ordered Hf$_{0.875}$Ti$_{0.125}$O$_{2}$(001) slab (No. 2), outermost layer 2 O, subsurface 2 Hf, 2 O, 2 O, 2 Hf and 2 O, from the bulk band edges / HSE06 hybrid DFT / conduction band minimum below the vacuum level: 2.92 eV
LiGdO2 (Pnma), (100) surface, 11.3 Å film / r2SCAN meta-GGA / conduction band minimum below the vacuum level: 2.18 eV
Sb1 Se3 Si1(10$\bar{1}$7) slab (No. 148), outermost layer Se, subsurface Se (out of SiSe), Si (out of SiSe), SbSe and Se, from the bulk band edges / HSE06 hybrid DFT / conduction band minimum below the vacuum level: 4.28 eV
O8 P2 Rb2 V1(110) slab (No. 19), outermost layer O, subsurface RbO, from the bulk band edges / HSE06 hybrid DFT / conduction band minimum below the vacuum level: 2.01 eV
Cl2 K1 Tl1(110) slab (No. 225), 8.0 Å film / TASK / conduction band minimum below the vacuum level: 0.54 eV
O3 Se1 Sr1(100) slab (No. 11), 4.2 Å film / DFT-LDA / conduction band minimum below the vacuum level: 1.88 eV
Cd4ZnSe2Te3 (R3m), (11-20) surface, 6.6 Å film / HSE06 hybrid DFT / conduction band minimum below the vacuum level: 3.62 eV
As2 F12 Zn1 (No. 2), 2D form, 1 layer / SCAN+rVV10 / conduction band minimum below the vacuum level: 6.09 eV
Ba2 Cd2 Cu2 S5(100) slab (No. 12), outermost layer Ba, subsurface S, from the bulk band edges / HSE06 hybrid DFT / conduction band minimum below the vacuum level: 2.20 eV
ordered Ge$_{0.4375}$Si$_{0.5625}$(120) slab (No. 1), outermost layer Ge$_{4}$Si$_{4}$, subsurface Ge$_{3}$Si$_{5}$, from the bulk band edges / HSE06 hybrid DFT / conduction band minimum below the vacuum level: 4.09 eV
α-Sr$_{2}$Cu(BO$_{3}$)$_{2}$(21$\bar{1}$) slab, outermost layer O (out of BO$_{2}$), subsurface O (out of BO), B (out of BO), BO (out of BO$_{2}$) and Sr$_{2}$O$_{2}$, from the bulk band edges / r2SCAN meta-GGA / conduction band minimum below the vacuum level: 3.04 eV
ordered Sr$_{0.5}$Ca$_{0.5}$O$_{2}$(10$\bar{1}$) slab (No. 5), outermost layer 2 O, subsurface SrCa, from the bulk band edges / HSE06 hybrid DFT / conduction band minimum below the vacuum level: 0.57 eV